Calculated properties

r²SCAN predicts that Ca3BPO3 (P63/mmc) has a static dielectric constant of 13.3.
GGA-PBEsol gives Mg2SrS3 (P-3m1) a static dielectric constant of 14.8.
r²SCAN predicts that rhombohedral InGaZnO$_4$ (R3m, rhombohedral) (-0.75% [1$\bar{1}$00] uniaxial strain) has a static dielectric constant of 10.6.
r2SCAN and r2SCAN+rVV10 gives rhombohedral BTe (R$\bar{3}$m, rhombohedral) a static dielectric constant of 8.9.
r2SCAN and HSE06 gives orthorhombic Sc$_3$IrO$_7$ (C222$_1$, orthorhombic) a static dielectric constant of 27.1.
r²SCAN predicts that orthorhombic La$_2$AgAlS$_5$ (Cmc2$_1$, orthorhombic) has a static dielectric constant of 18.7.
DFT-LDA predicts that Ag2LiRhH6 (P-3m1) has a static dielectric constant of 12.6.
r2SCAN+D3(BJ)-ATM predicts that cubic Fr$_2$LuAgBr$_6$ (Fm$\bar{3}$m, cubic) (+0.75% [110] uniaxial strain) has a static dielectric constant of 8.6.
r²SCAN predicts that painite (CaAl$_9$ZrO$_{15}$(BO$_3$)) has a static dielectric constant of 12.5.